Computed values

r2SCAN gives a self-trapped hole (STH) in monoclinic Cu$_{2}$ZnIn$_{2}$S$_{5}$ (Cm) (remark: no self-trapped carrier was found) a trapping energy of 0.00 eV. r2SCAN gives a self-trapped hole (STH) in orthorhombic MgCd$_{2}$ZnO$_{4}$ (Imma) (remark: no self-trapped carrier was found) a trapping energy of 0.00 eV.